At the r²SCAN+U level, Na2YPuO4 (P2/m) shows a field gradient Vzz (Y) of 6.20 ×10²¹ V/m² and a field gradient's asymmetry (Y) of 0.17. At the DFT (r2SCAN) level, Pb8Zn(BO3)6 (No. 148) shows a field gradient Vzz (Zn) of -1.40 ×10²¹ V/m², a field gradient's asymmetry (Zn) of 0.00, a quadrupole coupling size (Zn) of 4.14 MHz, a highest NQR line (Zn) of 1.24 MHz, a field gradient Vzz (B) of 2.63 ×10²¹ V/m² and a field gradient's asymmetry (B) of 0.00. At the DFT (r2SCAN) level, K2Na2F5 (No. 12) shows a field gradient Vzz (K) of 2.45 ×10²¹ V/m², a field gradient's asymmetry (K) of 0.82, a quadrupole coupling size (K) of 3.57 MHz, a highest NQR line (K) of 1.98 MHz, a field gradient Vzz (Na) of -0.62 ×10²¹ V/m² and a field gradient's asymmetry (Na) of 0.36. According to DFT (r2SCAN), Ni2IrGa (No. 123) has a field gradient Vzz (Ni) of 2.43 ×10²¹ V/m², a field gradient's asymmetry (Ni) of 0.29, a quadrupole coupling size (Ni) of 9.53 MHz, a highest NQR line (Ni) of 4.83 MHz, a field gradient Vzz (Ga) of 4.39 ×10²¹ V/m² and a field gradient's asymmetry (Ga) of 0.00. According to DFT (r2SCAN), CsO3 (cesium ozonide) (No. 14) has a field gradient Vzz (Cs) of -2.97 ×10²¹ V/m², a field gradient's asymmetry (Cs) of 0.03, a quadrupole coupling size (Cs) of 0.247 MHz and a highest NQR line (Cs) of 0.053 MHz. At the DFT (r2SCAN) level, Ni4InSi (No. 26) shows a field gradient Vzz (In) of 4.74 ×10²¹ V/m², a field gradient's asymmetry (In) of 0.14, a quadrupole coupling size (In) of 88.5 MHz, a highest NQR line (In) of 14.7 MHz, a field gradient Vzz (Si) of 3.22 ×10²¹ V/m² and a field gradient's asymmetry (Si) of 0.28. According to r²SCAN+U, Co2Cr3O12 (No. 60) has a field gradient Vzz (Co) of 13.5 ×10²¹ V/m², a field gradient's asymmetry (Co) of 0.05, a quadrupole coupling size (Co) of 137 MHz and a highest NQR line (Co) of 29.4 MHz. At the DFT (r2SCAN) level, Pd2Au2In3 (No. 65) shows a field gradient Vzz (Pd) of 2.04 ×10²¹ V/m², a field gradient's asymmetry (Pd) of 0.27, a quadrupole coupling size (Pd) of 32.6 MHz and a highest NQR line (Pd) of 9.65 MHz. According to r²SCAN+rVV10, RbPbSnBr5 (No. 15) has a field gradient Vzz (Sn) of -5.88 ×10²¹ V/m² and a field gradient's asymmetry (Sn) of 0.85. At the DFT (r2SCAN) level, CsW2O2F9 (No. 13) shows a field gradient Vzz (O) of -4.78 ×10²¹ V/m², a field gradient's asymmetry (O) of 0.06, a quadrupole coupling size (O) of 2.96 MHz and a highest NQR line (O) of 0.887 MHz. At the DFT (r2SCAN) level, Y2Ag2Ge3 (No. 63) shows a field gradient Vzz (Ag) of -2.52 ×10²¹ V/m² and a field gradient's asymmetry (Ag) of 0.61. At the DFT (r2SCAN) level, NaCeSiS4 (No. 11) shows a field gradient Vzz (Na) of 0.37 ×10²¹ V/m², a field gradient's asymmetry (Na) of 0.90, a quadrupole coupling size (Na) of 0.928 MHz, a highest NQR line (Na) of 0.523 MHz, a field gradient Vzz (Si) of -1.11 ×10²¹ V/m² and a field gradient's asymmetry (Si) of 0.27.